Ta4VTi5 (P4/mmm, #123) by MACE-MPA-0 (machine-learned potential) -> conventional cell volume (Z = 1) 169.9 Å³, volume per atom 16.99 Å³